{"formula": "Pt2PdFe9", "sg": "P4/mmm, #123", "xc": "DFT (PBEsol)", "remark": "another spin order may be lower", "total magnetic moment per formula unit [μ_B]": 24.87}